Calculations on intermetallic Ba6RhPtAu in P-31c with r2SCAN meta-GGA yield a mean atomic volume of 44.4 A^3/atom.
Calculations on Zr3TaC2N2 in R-3m (+3% biaxial strain in the (0001) plane) with r2SCAN+D3(BJ)-ATM yield a mean atomic volume of 12.4 A^3/atom.